Calculated properties

Compound	Space group	Method	Result
V2O3F	C2, No. 5	r2SCAN+U	conventional cell volume 378.0 Å³; number of atoms in the cell 36
Al2GaSrSi	P-3m1, No. 164	PET-MAD-S 1.6 (machine-learned potential)	cell volume 232.5 Å³; number of formula units Z 2